Computed values

Q: What does rMS-RPBEl give for In5N3Sb2 (space group R-3m, rhombohedral) (on the lattice of In5N3As2)?
A: The DOS within ~0.2 eV of EF is 0.268 states/eV per atom.

Task: estimate the r2SCAN result for PtPdNi2Si2 (space group P4mm, tetragonal) (-1.6% uniaxial strain along [001]).
Answer: DOS within ~0.2 eV of EF 0.139 states/eV per atom, direction-averaged Drude plasma frequency 3.733 eV, bare in-plane plasma frequency ωp,ab 3.865 eV, c-axis Drude plasma frequency 3.452 eV, bulk resistivity × MFP, directional mean 26.47 10⁻¹⁶ Ω m² and in-plane ρ0 × λ (⊥ c) 24.68 10⁻¹⁶ Ω m²

Q: What does TM give for ZrW3CrN5 (space group R3m) (remark: doubtful)?
A: The DOS within ~0.2 eV of EF is 0.417 states/eV per atom.

Task: estimate the PBEsol result for HfMo5 (space group Cmmm, orthorhombic) (on the lattice of TiMo5).
Answer: DOS within ~0.2 eV of EF 0.453 states/eV per atom, VRH shear modulus G 120.1 GPa, VRH-averaged elastic modulus E 316.8 GPa, Poisson's ratio (Voigt–Reuss–Hill average) 0.319, polycrystalline longitudinal sound velocity 6.154 km s⁻¹ and transverse wave speed cT in a polycrystalline solid 3.172 km s⁻¹

Q: What does HISS give for Ti4CuNi (space group P4/mmm, tetragonal) (at 4 GPa)?
A: The DOS within ~0.2 eV of EF is 0.463 states/eV per atom.

Q: What does TM give for Y2PtCuAl4 (space group Amm2)?
A: The DOS within ~0.2 eV of EF is 0.270 states/eV per atom.

Task: estimate the r2SCAN result for ReRu3Co2 (space group Amm2, orthorhombic) (on the lattice of MnRu3Co2).
Answer: DOS within ~0.2 eV of EF 0.884 states/eV per atom

Task: estimate the HSE06 result for TaCo2B2 (space group I4/mmm, tetragonal) (-2.25% biaxial strain in the (110) plane).
Answer: DOS within ~0.2 eV of EF 0.314 states/eV per atom, elastic strain energy 23.12 meV atom⁻¹ and avg. in-plane stress (+ = tension) -18.24 GPa

Task: estimate the vdW-DF3-opt2 result for the (110) surface of CaSc4Pd5 (space group P4/mmm) (9.4 Å film).
Answer: DOS within ~0.2 eV of EF 0.644 states/eV per atom

Q: What does HSE06 give for D022 TaPd3 (space group I4/mmm, tetragonal) (+3% biaxial strain in the (001) plane, other dimensions held)?
A: The DOS within ~0.2 eV of EF is 0.296 states/eV per atom, the mean Fermi speed is 6.519 10⁵ m/s, the elastic strain energy is 40.05 meV atom⁻¹ and the avg. in-plane stress (+ = tension) is 13.10 GPa.

Q: What does LDA give for Ti2VS2Se4 (space group P3m1)?
A: The DOS within ~0.2 eV of EF is 0.499 states/eV per atom, the spin polarization near EF is -22.71 % and the largest local magnetic moment (spin contribution) is 0.360 μ_B.

Q: What does MS1 give for Ti3Ru2Ga3 (space group P-62m, hexagonal)?
A: The DOS within ~0.2 eV of EF is 0.664 states/eV per atom.

Q: What does SOGGA give for Mg2LuAs2 (space group P-3m1)?
A: The DOS within ~0.2 eV of EF is 0.337 states/eV per atom.

Q: What does HISS give for a (100) film of TiPd2Sn (about 8 Å thick ({110} on the underlying tetragonal axes), with Pt for the outermost Pd)?
A: The DOS within ~0.2 eV of EF is 0.579 states/eV per atom.

Task: estimate the LDA result for LuAuGe (space group P63mc) (+2% uniaxial strain along [1-100], other dimensions held).
Answer: DOS within ~0.2 eV of EF 0.196 states/eV per atom

Task: estimate the HISS result for Zr6GeBi2 (space group P-62m).
Answer: DOS within ~0.2 eV of EF 0.276 states/eV per atom

Task: estimate the PBEsol result for Au2SiSb (space group R3m, rhombohedral) (on the lattice of Au2GaSb).
Answer: DOS within ~0.2 eV of EF 0.465 states/eV per atom, mean Fermi speed 8.617 10⁵ m/s, direction-averaged Drude plasma frequency 7.095 eV, bare in-plane plasma frequency ωp,ab 7.200 eV, c-axis Drude plasma frequency 6.880 eV and bulk resistivity × MFP, directional mean 9.292 10⁻¹⁶ Ω m²

Task: estimate the vdW-DF-cx result for Ti3WNi2 (space group P4/mmm).
Answer: DOS within ~0.2 eV of EF 1.176 states/eV per atom

Task: estimate the LDA (VWN) result for CoPdAs (space group F-43m, cubic).
Answer: DOS within ~0.2 eV of EF 0.841 states/eV per atom and mean Fermi speed 3.038 10⁵ m/s

Task: estimate the HSE12s result for tungsten digermanide (space group I4/mmm, tetragonal) (+1.2% biaxial strain in the (110) plane).
Answer: DOS within ~0.2 eV of EF 0.129 states/eV per atom, elastic strain energy 6.640 meV atom⁻¹ and avg. in-plane stress (+ = tension) 5.809 GPa

Task: estimate the LDA result for SnSi4C3Ge2 (space group Imm2) (+1% biaxial strain in the (100) plane).
Answer: DOS within ~0.2 eV of EF 0.167 states/eV per atom

Task: estimate the mBEEF result for Ag2GaAl2 (space group P2/m, monoclinic).
Answer: DOS within ~0.2 eV of EF 0.342 states/eV per atom

Task: estimate the AM05 result for Cu3NCl2I (space group Pm, monoclinic).
Answer: DOS within ~0.2 eV of EF 0.772 states/eV per atom, spin polarization near EF -6.53 % and largest local magnetic moment (spin contribution) 0.255 μ_B

Task: estimate the HISS result for the (10-10) surface plane of CoPt2 (space group P-62m, hexagonal) (12.6 Å film).
Answer: DOS within ~0.2 eV of EF 0.276 states/eV per atom, spin polarization near EF -26.00 % and largest local magnetic moment (spin contribution) 2.567 μ_B